First-principles data

According to r²SCAN, hexagonal intermetallic Y3Mg3PdAu2 (P-62m) has a 400–700 nm absorption cross section per volume of a sphere in water in the small-particle limit of 27 μm²/μm³ and a 700–1350 nm absorption cross section per volume of a sphere in water in the small-particle limit of 6.3 μm²/μm³.
At the PBEsol level, cubic nickel gallium phosphide NiGaP (F-43m) (remark: without LO-TO splitting) shows a highest phonon wavenumber at q = 0 (without LO–TO splitting) of 230 cm⁻¹.
According to r2SCAN with HSE06 band edges, Ni on Sc's site in Sc2O2S (P63/mmc) (in the growth that favours it most) has a ΔE_f(q = +1) with the Fermi energy at the VBM of 3.00 eV, a ΔE_f(q = 0) with the Fermi energy at the VBM of 2.99 eV, a ΔE_f(q = -1) with the Fermi energy at the VBM of 3.32 eV, a ΔE_f(q = -2) with the Fermi energy at the VBM of 6.01 eV and a ΔE_f(q = -3) with the Fermi energy at the VBM of 9.37 eV.
At the r²SCAN level, hexagonal titanium manganese arsenide TiMnAs (P-62m) shows a NN Mn–As separation of 2.44 Å and a NN Ti–As separation of 2.66 Å.
According to r²SCAN, orthorhombic GdF3 has a m*_DOS (electrons) of 47 m_0, a conduction band effective density of states N_c at 300 K of 8e+21 cm⁻³, a splitting between the lowest CB and the next like-spin CB of 0.00 eV, a separation between E_c↑ and E_c↓ of 2.06 eV, a m_h* of 15 m_0 and an effective hole mass for density of states calculations of 14 m_0.
At the HSE06 level, tetragonal indium gallium phosphide InGa2P3 (I-4m2) (+1.5% biaxial strain parallel to (001)) shows a theoretical smallest direct gap of 1.951 eV.
According to r²SCAN, tetragonal intermetallic LaRuIrGa2 (I-4m2) has a plasma frequency of 2.42 eV, a root mean square (RMS) electron velocity on the Fermi surface of 3.49 ×10⁵ m/s, a bulk resistivity × electron mean free path of 33.7 ×10⁻¹⁶ Ω m², a lowest plasma frequency ω_p of 2.33 eV, an ω_p,max of 2.47 eV and a resistivity–mean free path product along the best axis of 31.5 ×10⁻¹⁶ Ω m².
At the MACE-MPA-0+D3(BJ) (machine-learned potential) level, HfTiNi2Si2 (R3m) (-1.5% biaxial strain in the (0001) plane) shows a volume of 14 Å3/atom.
According to HSE06, L12-ordered Pt3Cu (remark: doubtful: it includes the strain energy of another functional's geometry) has an E − E(Cmmm) of 12.93 meV/atom.
According to r²SCAN, the rhombohedral NiGe(BO3)2(10-14) surface (R-3) has a specific surface energy of 1.0 J/m².
According to r2SCAN shifted to the HSE06 gap, CuHF3 (P21/c) has a direct absorption edge (α = 1 μm⁻¹) of 5.09 eV, a theoretical onset energy in excess of the band gap E_g of 0.02 eV, a direct absorption edge (α = 10 μm⁻¹) of 5.15 eV, a direct absorption coefficient at 589 nm of 0.00 per μm and a photovoltaic efficiency limit of a 0.5 μm film from direct optical transitions of 0.0 %.
According to r2SCAN+U, Ni2CoTeO6 (R3) has a largest sphere-integrated spin magnetisation of 2.59 μB.
According to HSE06, Al on Zn's site in ZnBr2 (I41/acd) has a (-1/+1) transition level above the valence band of 3.69 eV and a (-1/+1) transition level below the conduction band of 0.83 eV.
According to r²SCAN, NbWFe4 (F-43m) has an average Bader volume of Nb of 13.8 Å3, an average Bader volume of W of 17.8 Å3 and an average Bader volume of Fe of 11.9 Å3.
According to r2SCAN+U, SrTi3(BO3)4 (C2) has a largest sphere-integrated spin magnetisation of 0.67 μB.
According to HSE06+SOC, negative charge carriers (e⁻) in monoclinic RbSH (P2_1/m) has a Seebeck coefficient S at T = 900 K and doping concentration 1e+18 cm⁻³ of -518 μV K⁻¹, a Seebeck coefficient S at T = 900 K and doping concentration 1e+19 cm⁻³ of -322 μV K⁻¹ and a Seebeck coefficient S at T = 900 K and doping concentration 1e+20 cm⁻³ of -146 μV K⁻¹.